Computed values

[r2SCAN] Ba3Ge2B6O16 (space group P-1): mean static permittivity = 9.1, mean polar phonon = 53 meV, mean phonon = 66 meV